rVV10 gives 1T-TaS2 an enthalpy of formation of -1.13 eV/atom. When TaS2 (phase not stated) is measured, the formation enthalpy is -84.6 kcal/mol (298 K). r²SCAN predicts that Pd5Pt4Si4 [I4/m] has an enthalpy of formation of -0.61 eV/atom. GGA-PBEsol gives TlAsF4 [#5] an enthalpy of formation of -2.01 eV/atom. r²SCAN gives HfNiSi [#62] an enthalpy of formation of -0.91 eV/atom. r2SCAN+rVV10 gives ZrRhCo4 [#216] an enthalpy of formation of -0.27 eV/atom. LDA gives In2Bi2Se5 [#164] (remark: doubtful: it includes the strain energy of another functional's geometry) an enthalpy of formation of -0.38 eV/atom. r2SCAN+rVV10 predicts that CaSn2P2 [#166] has an enthalpy of formation of -0.61 eV/atom. vdW-DF3-opt2 gives SrCa2Al [#123] (remark: doubtful: it includes the strain energy of another functional's geometry) an enthalpy of formation of -0.10 eV/atom. GGA-PBEsol gives quaternary Heusler MnFeCoGa [#216] (1 + 1 superlattice) an enthalpy of formation of -0.15 eV/atom. r2SCAN+D3 gives Te2Se [C2] an enthalpy of formation of -0.02 eV/atom. r²SCAN gives CeCo2Si2 [#139] (no spin) an enthalpy of formation of -0.68 eV/atom. r²SCAN gives La2IrCu3 [Fmmm] an enthalpy of formation of -0.35 eV/atom. r2SCAN+rVV10 gives Bi2WO7 [I4mm] an enthalpy of formation of -1.41 eV/atom. r²SCAN gives ZnGa4As4S [#160] an enthalpy of formation of -0.54 eV/atom. r²SCAN gives LaAu2Cd [#225] an enthalpy of formation of -0.71 eV/atom. r2SCAN+rVV10 gives Ca4NBr5 [#12] an enthalpy of formation of -2.02 eV/atom. LDA predicts that IrSb [#216] has an enthalpy of formation of 0.34 eV/atom. r2SCAN+rVV10 gives Fr2O2 [#71] an enthalpy of formation of -1.13 eV/atom. r²SCAN predicts that Au10Ga2Al33N35 [P3m1] has an enthalpy of formation of -1.32 eV/atom. PET-OMAD-S (machine-learned potential) gives C2H3AgClN [#11] (remark: doubtful: it includes the strain energy of another functional's geometry) an enthalpy of formation of -0.03 eV/atom. r2SCAN+rVV10 predicts that MgZrSb2 [#166] has an enthalpy of formation of -0.54 eV/atom. LAK predicts that HfMnCoRh [F-43m] (remark: doubtful: it includes the strain energy of another functional's geometry) has an enthalpy of formation of -0.57 eV/atom. MACE-MPA-0 (machine-learned potential) predicts that LaFeN2 [#152] has an enthalpy of formation of -0.86 eV/atom. r2SCAN+rVV10 predicts that Ba3Sn2Bi2 [C2/m] has an enthalpy of formation of -0.82 eV/atom.